Calculated properties

YGd<sub>7</sub>O<sub>12</sub> (space group I2<sub>1</sub>2<sub>1</sub>2<sub>1</sub>); r²SCAN; elastic constant (C44) 67.4 GPa; elastic constant (C55) 67.5 GPa; elastic constant (C66) 67.9 GPa
AlTaIn<sub>2</sub>B<sub>8</sub> (space group P6/mmm); PBEsol; density of states within about 0.4 eV of the Fermi level 0.271 states/eV per atom
MgTe<sub>3</sub>O<sub>8</sub> (space group C2/c); r²SCAN; electron mass (at 11° from the normal to the bc plane) 0.35 m_e; electron mass (at 11° from c) 0.66 m_e; electron mass (along b) 0.84 m_e
rhombohedral LaCuO<sub>2</sub>(01-12) with a 6H SiC(10-10) overlayer; r2SCAN+rVV10; shortest distance across 1.65 Å
YMnGe3 (space group P63/mmc); r²SCAN; field gradient Vzz (Ge) -1.27 ×10²¹ V/m²; field gradient's asymmetry (Ge) 0.55; quadrupole coupling size (Ge) 6.00 MHz; highest NQR line (Ge) 0.974 MHz
Mn<sub>3</sub>MoW<sub>2</sub>B<sub>4</sub> (space group Amm2); r²SCAN; states at the Fermi level per eV per atom of its element (W 5d) 0.41; states at the Fermi level per eV per atom of its element (Mo 4d) 0.32; states at the Fermi level per eV per atom of its element (Mn 3d) 0.49; states at the Fermi level per eV per atom of its element (B 2p) 0.065
Al<sub>2</sub>La<sub>4</sub>O<sub>9</sub> (space group P2<sub>1</sub>/c), point defect La<sub>i</sub>, Δμ at the growth limit of lowest defect ΔH<sub>f</sub>; r2SCAN with HSE06 band edges; formation energy with Fermi level in mid gap -0.77 eV
ZnRh<sub>12</sub>Fe<sub>3</sub> (space group P4/mmm); r²SCAN; calculated band gap 0.00 eV
W3MoSe6S2 (space group P3m1); HSE06 + SOC; undoped Seebeck coefficient (600 K) -169 μV/K; undoped Seebeck coefficient (900 K) -127 μV/K
ordered PtS<sub>1.6</sub>Se<sub>0.4</sub> (space group P-3m1); HSE06+D3; volume 19.2 Å³/atom
UY<sub>2</sub>Rb<sub>2</sub>Se<sub>6</sub> (space group C2/m); r2SCAN+rVV10; electron mass (along a) 4.9 m_e; electron mass (along b) 6.5 m_e
La<sub>3</sub>As<sub>2</sub>Se (space group Immm); r2SCAN+rVV10; formation energy -2.04 eV/atom